First-principles data

- YAlI4 in No. 12: r²SCAN+rVV10 unit cell dimension a 15.51 angstrom, lattice parameter b 4.397 angstrom, c 8.087 angstrom, ρ 4.309 g cm⁻³, mean nearest-neighbour distance 3.042 angstrom, average distance d_avg from Al to the 6 nearest atoms 3.228 angstrom
- Y4PtPS2 in P2/m: r2SCAN meta-GGA unscreened plasma energy of the conduction electrons 2.71 eV, lowest bare plasma energy over all polarisations 2.31 eV, lowest volume plasmon energy E_p 1.87 eV, spectral width of the transmission window above the plasmon 0.00 eV, solar absorptance α_s (opaque) 58 %, luminous transmittance of a 10 nm thick film 58 %
- Ti3CSe3 in P21/m: r2SCAN meta-GGA avg. Bader charge (Ti) 1.64 e, avg. Bader charge (C) -2.07 e, avg. Bader charge (Se) -0.95 e
- Gd6TaO12 in No. 148: MACE-MPA-0 (machine-learned potential) C44 57.00 GPa, VRH Poisson's ratio 0.317, longitudinal sound velocity v_l (polycrystalline) 5.318 km s⁻¹, S-wave velocity of the polycrystalline material 2.754 km s⁻¹, Debye temperature from elastic constants 377.9 K
- CuMnFeO4 in No. 91: r²SCAN+U bulk modulus B_0 169 GPa
- Ti3Ir3Al2 in No. 160: r2SCAN meta-GGA avg. Bader charge (Ti) 1.24 e, avg. Bader charge (Ir) -2.47 e, avg. Bader charge (Al) 1.84 e
- KAg2FeV2O8 in No. 147: r²SCAN+U linear pressure coefficient of E_g -11.2 meV/GPa, computed V(dE_g/dV) 0.96 eV, computed V(∂E_g^dir/∂V) 0.86 eV, volume dependence of the magnetic moment, ∂ln m/∂ln V 0.03, bulk modulus B 85.6 GPa
- CeZn3 in Cmcm: r2SCAN meta-GGA maximum local spin magnetic moment μ_spin within a sphere 0.92 Bohr magnetons
- NbCo4Ga3 in No. 139: PET-OMat-S (machine-learned potential) (remark: without LO-TO splitting) highest optical phonon frequency at Γ 254 cm-1
- C2/m Nb2Se(100) deposited on P-31m SrSb2O6(11-20): r²SCAN+rVV10 (remark: this method failed a lab check: work of separation) work of separation per unit area 2.43 J m⁻²
- AlSiP3 in No. 62: r²SCAN with spin–orbit coupling (remark: The undoped crystal's own electrons and holes change the coefficient by 10 μV/K or more up to 10¹⁸ per cm³ at 600 K and up to 10¹⁹ at 900 K, and the second set's often at heavier doping and lower temperature too. Those values hang on the gap, and on giving electrons and holes the same relaxation time. r2SCAN usually makes a gap too narrow. HSE06 gives these bands a gap of 0.87 eV) thermoelectric power of the undoped crystal at 300 K -156 μV/K, thermoelectric power of the undoped crystal at 600 K -76 μV/K, thermoelectric power of the undoped crystal at 900 K -52 μV/K
- Ga2TeS2 in I41md, Te on Ga's site, in the growth that favours it most: r²SCAN+rVV10 with HSE06 band edges (remark: further charges may be stable) ΔE_f(q = +3) with the Fermi energy at the VBM 1.38 eV, ΔE_f(q = +2) with the Fermi energy at the VBM 1.36 eV, ΔE_f(q = +1) with the Fermi energy at the VBM 1.34 eV, ΔE_f(q = 0) with the Fermi energy at the VBM 2.13 eV, ΔE_f(q = -1) with the Fermi energy at the VBM 3.50 eV, ΔE_f(q = -2) with the Fermi energy at the VBM 5.62 eV